Computed values

When ZrHfSrBaO₆ (space group #216) is calculated with LAK, the unit cell volume is 587.0 Å³ and the number of atoms in the cell is 40.

When manganese iron oxide (Mn₄Fe₆O₁₃) (space group #217) is calculated with r2SCAN+U, the unit cell volume (46 atoms) is 651.8 Å³.

When Ag₃CuAc₄O₄SeS₃ (space group #8) is calculated with DFT-HSE06, the unit cell volume (32 atoms) is 642.7 Å³ and the volume per atom is 20.08 Å³.

We ran DFT-r2SCAN on ScNb2O6 (space group P21/c) and found that its unit cell volume (36 atoms) is 429.5 Å³.

We ran HSEsol+SOC on Cu₂TlCsBr₂Cl₂ (space group #5) and found that its unit cell volume is 513.9 Å³ and its number of atoms in the cell is 16.

We ran DFT-HSE06 on Ca₂MgB₂O₆ (space group #12) and found that its unit cell volume (Z = 2) is 228.6 Å³.

We ran r2SCAN0 on N₆H₂₄Sb₄S₃O₁₂F₁₂ (space group #143) and found that its unit cell volume (Z = 3) is 1867 Å³ and its volume per atom is 10.20 Å³.

We ran DFT-r2SCAN on B3 magnesium sulfide and found that its unit cell volume (Z = 4) is 181.6 Å³.

When intermetallic CoNi₃Ag₂ (space group #10) is calculated with EAM (force field), the unit cell volume is 80.73 Å³ and the number of atoms in the cell is 6.

We ran DFT-r2SCAN on CuAlF4 (space group P21/c) and found that its unit cell volume (Z = 2) is 149.2 Å³.

When titanium germanide (Ti₂Ge) (space group #189) is calculated with PET-OMat-S (machine-learned potential), the unit cell volume is 147.8 Å³, the number of atoms in the cell is 9 and the volume per atom is 16.42 Å³.

We ran r2SCAN+rVV10 on intermetallic Sc₄RuAu₂Ga (space group #166) and found that its unit cell volume (hexagonal axes) is 438.1 Å³ and its number of formula units Z is 3.

When NbSrPO₂ (space group #123) is calculated with DFT-PBEsol, the unit cell volume is 81.59 Å³ and the number of formula units Z is 1.

When Zr4TiZn (space group P4/mmm) is calculated with DFT-PBEsol, the unit cell volume (Z = 1) is 119.4 Å³ and the volume per atom is 19.89 Å³.

When La2ScAlO6 (space group R-3) is calculated with vdW-DF-C09, the unit cell volume (hexagonal axes, 30 atoms) is 359.3 Å³ and the volume per atom is 11.98 Å³.

When V₂CAs MAX phase is calculated with MS2, the unit cell volume is 92.96 Å³, the number of formula units Z is 2 and the volume per atom is 11.62 Å³.

When GaAl₂P₂As (space group #44) is calculated with GFN1-xTB (tight binding), the unit cell volume is 262.1 Å³ and the number of atoms in the cell is 12.

We ran DFT-r2SCAN on PtBeSi (space group Pnma) and found that its unit cell volume (Z = 4) is 151.1 Å³.

When magnesium platinum antimonide (MgPt₅Sb) (space group #123) is calculated with DFT-r2SCAN, the unit cell volume (Z = 1) is 118.6 Å³ and the volume per atom is 16.94 Å³.

When calcium bismuth sulfide (CaBi₂S₄) (space group #12) is calculated with DFT-PBEsol, the unit cell volume (14 atoms) is 383.5 Å³ and the volume per atom is 27.39 Å³.

When titanium iron carbide (Ti₆FeC₇) (space group #148) is calculated with DFT-r2SCAN, the unit cell volume (hexagonal axes) is 415.0 Å³, the number of formula units Z is 3 and the volume per atom is 9.880 Å³.

When Ge₃P₄ (space group #215) is calculated with DFT (LDA), the unit cell volume (7 atoms) is 134.6 Å³.

When intermetallic Ta₃Co₂Mo₄ (space group #164) is calculated with DFT-HSE06, the unit cell volume is 140.9 Å³ and the number of atoms in the cell is 9.

When Mg2Co5NiC2 (space group P4/mmm) is calculated with DFT-r2SCAN, the unit cell volume is 106.8 Å³, the number of atoms in the cell is 10 and the volume per atom is 10.68 Å³.

We ran DFT-r2SCAN on In₈N₄P₂SbAs (space group #1) and found that its unit cell volume is 345.8 Å³ and its number of atoms in the cell is 16.

We ran DFT-r2SCAN on lithium magnesium hydride (Li₂MgH₄) (space group #227) and found that its unit cell volume (56 atoms) is 535.4 Å³ and its volume per atom is 9.560 Å³.

We ran MS1 on ordered W₀.₄Mo₀.₆ (space group #166) and found that its unit cell volume (hexagonal axes) is 234.4 Å³ and its number of atoms in the cell is 15.

We ran DFT-r2SCAN on calcium indium gallium sulfide (Ca₂InGaS₅) (space group #36) and found that its unit cell volume is 778.7 Å³, its number of formula units Z is 4 and its volume per atom is 21.63 Å³.

We ran r2SCAN+D4 on Li₆NCl₃ (space group #87) and found that its unit cell volume is 304.2 Å³ and its number of formula units Z is 2.

When zirconium tin telluride (ZrSnTe₄) (space group #10) is calculated with rVV10, the unit cell volume (Z = 1) is 198.8 Å³.

When lead zinc telluride (PbZnTe₂) (space group #156) is calculated with rVV10, the unit cell volume (8 atoms) is 285.3 Å³.

When calcium orthostannate (space group #55) is calculated with r2SCAN+rVV10, the unit cell volume is 180.5 Å³, the number of formula units Z is 2 and the volume per atom is 12.89 Å³.